compound  symmetry  case  functional  result
LaLuAsBi  R3m, #160  +3% (0001) biaxial strain  GGA-PBEsol  density of states within about 0.2 eV of the Fermi level 0.170 states/eV per atom; mean Fermi velocity 5.545 10⁵ m/s; energy relative to the unstrained cell 13.71 meV/atom; mean in-plane stress, positive in tension 2.570 GPa
CuY₂Mg  P4/mmm, #123  in the MgY₂Ag lattice  r²SCAN  density of states within about 0.2 eV of the Fermi level 0.895 states/eV per atom; mean Fermi velocity 3.439 10⁵ m/s; Drude plasma energy (mean over directions) 3.801 eV; Drude plasma energy (in the basal plane) 4.033 eV; Drude plasma energy (along c) 3.288 eV; resistivity times mean free path, ρλ (mean over directions) 13.90 10⁻¹⁶ Ω m²